Task: estimate the G₀W₀@r2SCAN (with r2SCAN's spin-orbit coupling added) result for Be2GeSiN4 (space group Pmn21).
Answer: calculated least direct gap by G0W0 with spin-orbit coupling 6.50 eV and calculated excess of the least direct gap over the band gap by G0W0 with spin-orbit coupling 0.00 eV

Q: What does r2SCAN give for SrAu3In3 (space group No. 59)?
A: The mean Bader basin volume (Sr) is 19.9 Å³, the mean Bader basin volume (Au) is 26.9 Å³ and the mean Bader basin volume (In) is 21.2 Å³.

Task: estimate the r2SCAN+SOC result for ZrHSCl (space group No. 160).
Answer: valence spin splitting 57 meV and conduction spin splitting 38 meV

Q: What does r2SCAN give for Y2IrPd3 (space group No. 166) (at a pressure of 8 GPa)?
A: The lattice constant a is 5.249 Å, the lattice constant c is 13.21 Å, the density is 10.89 g/cm³, the mean distance to the nearest neighbour is 2.784 Å, the shortest distance from Ir to its first shell of neighbours is 2.673 Å and the longest distance from Ir to its first shell of neighbours is 2.673 Å.

Q: What does r2SCAN+rVV10 give for Pb2SnAt6 (space group C2/m)?
A: The mean Bader basin volume (Pb) is 28.0 Å³, the mean Bader basin volume (Sn) is 26.8 Å³ and the mean Bader basin volume (At) is 52.0 Å³.

Q: What does r2SCAN+rVV10 with HSE06 band edges give for a Si substitutional on N in C11H10Cu2I2N2S (space group No. 2) (2i site at (0.13, 0.42, 0.38))?
A: The unpaired electrons (charge 0) is 1 and the unpaired electrons (charge -1) is 0.00.

Task: estimate the HSE06 result for Hg3HfSe2Cl6 (space group No. 164).
Answer: calculated band gap 4.1 eV

Task: estimate the r2SCAN result for CaLaON (space group No. 160).
Answer: elastic constant (C11) 203 GPa, elastic constant (C12) 74.7 GPa, elastic constant (C13) 64.2 GPa, elastic constant (C33) 185 GPa, elastic constant (C44) 56.2 GPa and elastic constant (C14) -10.5 GPa

Q: What does r2SCAN+rVV10 give for Mg4CdSe5 (space group No. 156)?
A: The vibrational free energy (50 K) is 32 meV/atom, the vibrational free energy (100 K) is 27 meV/atom, the vibrational free energy (200 K) is 7 meV/atom, the vibrational free energy (298 K) is -24 meV/atom, the vibrational free energy (600 K) is -162 meV/atom and the vibrational free energy (1000 K) is -403 meV/atom.

Q: What does r2SCAN give for Cs2O8IBr (space group No. 119) (+0.5% equibiaxial strain in (001))?
A: The lowest optical phonon at the zone centre (negative if imaginary) is -41.04 cm⁻¹, the mean electronic relative permittivity is 2.445, the long-wavelength refractive index (mean over directions) is 1.564 and the birefringence (extraordinary less ordinary index) is -0.006.

Task: estimate the r2SCAN result for Sn2N3O10 (space group No. 8).
Answer: density of states within about 0.4 eV of the Fermi level 0.221 states/eV per atom

Q: What does r2SCAN give for Heusler Pd2MnSb (space group No. 225)?
A: The energy of the cheapest swap of two unlike atoms is 0.57 eV.

Task: estimate the r2SCAN result for Mg2Cd3Se5 (space group I-4m2) (+1% biaxial strain in the (001) plane).
Answer: energy relative to the unstrained cell 0.750 meV/atom and mean in-plane stress, positive in tension 0.425 GPa

Q: What does r2SCAN give for non-crystalline Fe64Ni21B15 (at.%) (remark: a learned potential made the glass)?
A: The harmonic heat capacity (100 K) is 0.238 J/(g K), the harmonic heat capacity (150 K) is 0.333 J/(g K), the harmonic heat capacity (200 K) is 0.388 J/(g K), the harmonic heat capacity (250 K) is 0.421 J/(g K), the harmonic heat capacity (300 K) is 0.442 J/(g K) and the harmonic heat capacity (400 K) is 0.466 J/(g K).

Task: estimate the r2SCAN+rVV10 with HSE06 band edges result for I41/amd LuVO4(100) on P63/mmc MoTe2(0001).
Answer: valence offset (film less substrate) -3.36 eV and conduction offset (film less substrate) -0.142 eV

Q: What does r2SCAN give for Mg4MnRh5 (space group No. 123)?
A: The bulk modulus is 135 GPa.

Q: What does r2SCAN+rVV10 give for epsilon-Ni3N (-1.2% equibiaxial strain in (10-10))?
A: The volume is 9 Å³ per atom.

Task: estimate the r2SCAN result for chalcopyrite AgAlSe2.
Answer: binding energy of a hydrogen-like donor 33.4 meV, orbital radius of a hydrogen-like donor 25.6 Å and static permittivity that screens a point charge 8.4

Task: estimate the MACE-MPA-0 (machine-learned potential) result for Li5CuO4 (space group No. 12) (-0.5% equibiaxial strain in (100)) (remark: without LO-TO splitting).
Answer: highest zone-center phonon 586 cm⁻¹

Q: What does PET-OMat-S+D3(BJ) (machine-learned potential) give for SnZnSe2 (space group No. 160)?
A: The lowest optical phonon at the zone centre (negative if imaginary) is 37.21 cm⁻¹.

Q: What does r2SCAN give for PdAu3 (space group No. 139)?
A: The shear modulus is 29 GPa and the Young's modulus is 81 GPa.

Task: estimate the r2SCAN result for Y3Mg3PdCuZn (space group P-6).
Answer: elastic constant (C11) 90.9 GPa, elastic constant (C12) 42.8 GPa, elastic constant (C13) 57.3 GPa, elastic constant (C33) 84.9 GPa and elastic constant (C44) 39.8 GPa

Q: What does r2SCAN give for Cu3Mg2SbO6 (space group R-3c) (at 300 K)?
A: The cubic forces at classical thermal displacements percent of harmonic is 16, the four phonon percent of heat carrying phonons scattering is 15 and the tunnelling percent of conductivity is 3.

Task: estimate the DD-r2SCANH with spin-orbit coupling result for Bi3ScO6 (space group No. 148).
Answer: calculated band gap 3.4 eV